According to r²SCAN+rVV10, K6LaSb3 [C2/m] has a cell volume V (Z = 4) of 1647 Å³.

According to PET-MAD-S 1.6 (machine-learned potential), Cd5Mg3Se6Te2 [R3m] has a cell volume V (hexagonal axes) of 1412 Å³ and a number of atoms in the cell of 48.

At the PET-OMat-S+D3(BJ) (machine-learned potential) level, ordered BiSbSTe$_{0.5}$Se$_{1.5}$ [Cm] shows a cell volume V (20 atoms) of 549.3 Å³.

According to DFT (r2SCAN), NiIrGa [C2/m] has a cell volume V (Z = 4) of 154.7 Å³ and a volume per atom of 12.89 Å³.